Calculated properties

According to PBE0, an Al substitutional on Mg complexed with the O vacancy in rock-salt magnesium oxide has an ε(+3/+2) − Ev of 2.63 eV and an ε(+2/+1) − Ev of 3.66 eV.
At the r²SCAN+rVV10 with HSE06 band edges level, a Cl substitutional on O in tungsten oxytetrafluoride in I4 (remark: further charges may be stable) shows an ε(+1/0) − Ev of 3.58 eV and an Ec − ε(+1/0) of 2.70 eV.
At the r²SCAN with HSE06 band edges level, interstitial H in La2MgPtO6 in P21/c shows an ε(+1/-1) − Ev of 2.38 eV and an Ec − ε(+1/-1) of 1.52 eV.
At the r²SCAN+rVV10 with HSE06 band edges level, the Ag vacancy in Ag2CdSiTe2Se2 in C2 shows an ε(0/-1) − Ev of 0.07 eV and an Ec − ε(0/-1) of 1.26 eV.
According to hybrid DFT (HSE06), a Be substitutional on B in B2AsP in P-4m2 has an ε(0/-1) − Ev of 0.06 eV and an Ec − ε(0/-1) of 1.75 eV.
According to hybrid DFT (HSE06), Fe on Cu's site in YCuSe2 in P2/m has an ε(+1/0) − Ev of 1.03 eV and an Ec − ε(+1/0) of 0.58 eV.
According to DFT (r2SCAN), a C substitutional on O complexed with a C substitutional on O in monoclinic gallium oxide (remark: C_O–C_O(+4) may not be converged; the host may rearrange around C_O–C_O(+4)) has an ε(+4/+2) − Ev of 0.66 eV.
At the r²SCAN+rVV10 with HSE06 band edges level, the H vacancy in C8H7KO2S in P21/c (4e Wyckoff site, (x, y, z) = (0.34, 0.21, 0.29)) shows an ε(+1/0) − Ev of 1.91 eV, an Ec − ε(+1/0) of 2.40 eV, an ε(0/-1) − Ev of 3.76 eV and an Ec − ε(0/-1) of 0.55 eV.
According to r²SCAN with HSE06 band edges, a Si substitutional on vanadium in BaAg2MgV2O8 in P-3 (remark: further charges may be stable) has an ε(0/-1) − Ev of 1.08 eV and an Ec − ε(0/-1) of 3.35 eV.
At the r²SCAN with HSE06 band edges level, a S antisite on the Al site in Al2CS in I-42d shows an ε(0/-1) − Ev of 1.92 eV and an Ec − ε(0/-1) of 0.60 eV.
According to r²SCAN with HSE06 band edges, a S antisite on the Ga site in defect chalcopyrite zinc thiogallate in I-4 (2c (0, 0.5, 0.25)) (remark: further charges may be stable) has an ε(-1/-2) − Ev of 2.89 eV, an Ec − ε(-1/-2) of 0.65 eV, an ε(-2/-3) − Ev of 3.00 eV and an Ec − ε(-2/-3) of 0.54 eV.
At the hybrid DFT (HSE06) level, interstitial S in HgZn2S3 in Fdd2 shows an ε(+2/+1) − Ev of 0.37 eV, an Ec − ε(+2/+1) of 1.74 eV, an ε(+1/0) − Ev of 0.50 eV and an Ec − ε(+1/0) of 1.61 eV.
At the r²SCAN+rVV10 with HSE06 band edges level, the Cd vacancy in MgCd3Te4 (magnesium cadmium telluride) in P-43m (remark: further charges may be stable) shows an ε(-1/-2) − Ev of 0.90 eV and an Ec − ε(-1/-2) of 1.10 eV.
According to DD-RSH-CAM, a S substitutional on N in monosodium phosphoramidate in P63 has an ε(+1/-1) − Ev of 6.29 eV and an Ec − ε(+1/-1) of 3.70 eV.
According to hybrid DFT (HSE06), V vacancy in VO(PO4) in P4/n (remark: further charges may be stable) has an ε(+1/0) − Ev of 1.26 eV, an Ec − ε(+1/0) of 1.85 eV, an ε(0/-1) − Ev of 1.44 eV, an Ec − ε(0/-1) of 1.66 eV, an ε(-1/-5) − Ev of 2.92 eV and an Ec − ε(-1/-5) of 0.18 eV.
At the hybrid DFT (HSE06) level, the Mg self-interstitial in MgGa4O7 (magnesium gallium oxide) in C2/c (remark: further charges may be stable) shows an ε(+2/+1) − Ev of 4.35 eV, an Ec − ε(+2/+1) of 0.15 eV, an ε(+1/0) − Ev of 4.47 eV and an Ec − ε(+1/0) of 0.04 eV.
According to PBE0, F on O's site next to a vacancy of Si in ZrSiO4 in I41/amd (remark: F_O–v_Si can rearrange into a lower defect) has an ε(0/-3) − Ev of 3.04 eV.
At the r²SCAN with HSE06 band edges level, Al on Sn's site in Cu2HgSnSeS3 in Cm shows an ε(0/-1) − Ev of 0.05 eV and an Ec − ε(0/-1) of 0.57 eV.
According to hybrid DFT (HSE06), a C substitutional on N in ScAl3N4 (scandium aluminum nitride) in Cm (2a site at (0.3, 0, 0.29)) has an ε(+3/+1) − Ev of 0.88 eV, an Ec − ε(+3/+1) of 4.15 eV, an ε(+1/0) − Ev of 0.98 eV, an Ec − ε(+1/0) of 4.05 eV, an ε(0/-1) − Ev of 1.61 eV and an Ec − ε(0/-1) of 3.41 eV.
At the r²SCAN+rVV10 with HSE06 band edges level, Ag vacancy in AgMg2GaTe4 in I-42m (remark: further charges may be stable) shows an ε(0/-1) − Ev of 0.24 eV and an Ec − ε(0/-1) of 1.94 eV.
At the r²SCAN with HSE06 band edges level, a Cl substitutional on O in Mg2(BO3)F in Pnma (4c (0.03, 0.25, 0.86)) shows an ε(+1/-1) − Ev of 4.78 eV and an Ec − ε(+1/-1) of 1.76 eV.
At the r²SCAN with HSE06 band edges level, a H interstitial defect in hafnium pyroarsenate in P21/c shows an ε(+1/-1) − Ev of 3.94 eV and an Ec − ε(+1/-1) of 2.31 eV.
At the hybrid DFT (HSE06) level, a N substitutional on O in kyanite (Al2SiO5) (Wyckoff position 2i (0.26, 0.5, 0.72)) shows an ε(+3/+2) − Ev of 0.40 eV, an Ec − ε(+3/+2) of 7.32 eV, an ε(0/-1) − Ev of 3.16 eV and an Ec − ε(0/-1) of 4.56 eV.
According to r²SCAN with HSE06 band edges, a Ti substitutional on Al in 4H-aluminum nitride (2a site at (0, 0, 0)) has an ε(+1/0) − Ev of 4.01 eV, an Ec − ε(+1/0) of 1.30 eV and an ε(0/-1) − Ev of 5.00 eV.
At the r²SCAN with HSE06 band edges level, the Sm vacancy in RbSmMo2O8 (rubidium samarium molybdenum oxide) in Pbcn (remark: further charges may be stable; 4f levels left out) shows an ε(+1/0) − Ev of 1.01 eV, an Ec − ε(+1/0) of 4.10 eV, an ε(0/-1) − Ev of 2.23 eV, an Ec − ε(0/-1) of 2.87 eV, an ε(-1/-2) − Ev of 2.45 eV and an Ec − ε(-1/-2) of 2.65 eV.
At the hybrid DFT (HSE06) level, Ag on In's site in Ag2InAlTe4 in I-4 shows an ε(-1/-2) − Ev of 0.72 eV and an Ec − ε(-1/-2) of 0.80 eV.
According to hybrid DFT (HSE06), a Gd substitutional on Sr in SrAu2O4 (strontium gold oxide) in I41/a (remark: further charges may be stable; 4f levels left out) has an ε(+1/0) − Ev of 2.70 eV and an Ec − ε(+1/0) of 0.55 eV.
At the DD-RSH-CAM level, an Al substitutional on Mg in Mg3ZnTe4 (magnesium zinc telluride) in P-43m shows an ε(+1/-1) − Ev of 2.97 eV and an Ec − ε(+1/-1) of 0.50 eV.
According to r²SCAN with HSE06 band edges, a Si substitutional on Al in GaAl2As3 (gallium aluminum arsenide) in Cc (4a site at (0.0, 0.25, 0.5)) (remark: further charges may be stable) has an ε(+1/-1) − Ev of 2.03 eV and an Ec − ε(+1/-1) of 0.05 eV.
According to hybrid DFT (HSE06), interstitial H in Rb2ZnH4 in Pnma has an ε(+1/-1) − Ev of 3.27 eV and an Ec − ε(+1/-1) of 1.92 eV.
According to r²SCAN+rVV10 with HSE06 band edges, Sr on Ag's site in CaAg2SiSe4 in I222 (remark: further charges may be stable) has an ε(+1/0) − Ev of 0.79 eV and an Ec − ε(+1/0) of 0.01 eV.
At the DFT (r2SCAN) level, a Fe substitutional on Hf in HfSiO glass (atomic ratio Hf:Si:O = 16.7:16.7:66.7) (averaged over sites) (remark: the same calculation in HSE06 failed its lab check; a learned potential made the glass) shows an ε(+1/0) − Ev of -0.07 eV, an ε(0/-1) − Ev of 1.17 eV, an ε(-1/-2) − Ev of 3.14 eV, an ε(-2/-3) − Ev of 4.77 eV and an ε(+1/-1) − Ev of 0.55 eV.